Calculated properties

We ran r²SCAN on cubic Pd<sub>4</sub>Al (space group #198) and found that its conventional cell volume (Z = 4) is 294.2 Å³.

When Ta8Zn (space group I4/mmm) is calculated with PET-OMAD-S (machine-learned potential), the conventional cell volume (Z = 2) is 310.9 Å³.

We ran optB86b-vdW on monoclinic Pd<sub>3</sub>Te<sub>4</sub> (space group #12) and found that its conventional cell volume is 327.2 Å³, its number of formula units Z is 2 and its volume per atom is 23.37 Å³.

When trigonal MgZn<sub>3</sub>S<sub>2</sub>Se<sub>2</sub> (space group #156) is calculated with SevenNet-0 (machine-learned potential), the conventional cell volume is 181.6 Å³ and the number of formula units Z is 1.

We ran LDA on tetragonal Rb<sub>2</sub>HgGeSe<sub>4</sub> (space group #121) and found that its conventional cell volume is 441.4 Å³ and its number of formula units Z is 2.

We ran r²SCAN on Cs3GaSb2 (space group Immm) and found that its conventional cell volume (24 atoms) is 1206 Å³.

When CaSnO3 (space group R-3) is calculated with PBE, the conventional cell volume (hexagonal axes) is 413.6 Å³ and the number of formula units Z is 6.

We ran PET-OMAD-S (machine-learned potential) on orthorhombic LaYAu<sub>2</sub>Ge<sub>2</sub> (space group #44) and found that its conventional cell volume (Z = 4) is 526.9 Å³.

When tetragonal Hf<sub>2</sub>PdH<sub>2</sub> (space group #139) is calculated with r²SCAN, the conventional cell volume is 124.7 Å³, the number of atoms in the cell is 10 and the volume per atom is 12.47 Å³.

We ran r²SCAN on Ca2IrNbO6 (space group P21/c, no. 14) and found that its conventional cell volume (Z = 2) is 236.0 Å³.

When α-cristobalite-like carbon dioxide (space group #92) is calculated with PBE, the conventional cell volume is 93.98 Å³ and the number of formula units Z is 4.

When tetragonal lanthanum sesquicarbide (space group #139) is calculated with r2SCAN+rVV10, the conventional cell volume (Z = 2) is 167.7 Å³ and the volume per atom is 16.77 Å³.

When WBeB (space group Pnma) is calculated with r²SCAN, the conventional cell volume (12 atoms) is 113.5 Å³.

We ran r²SCAN on monoclinic LaPt<sub>2</sub>Ge<sub>2</sub> (space group #14) and found that its conventional cell volume (Z = 4) is 390.4 Å³.

We ran LC-ωPBE on NaIrS2 (space group R-3m) and found that its conventional cell volume (hexagonal axes) is 244.4 Å³, its number of formula units Z is 3 and its volume per atom is 20.36 Å³.

We ran PBEsol on hexagonal LaCu<sub>3</sub>Pt<sub>2</sub> (space group #191) and found that its conventional cell volume is 98.58 Å³ and its number of formula units Z is 1.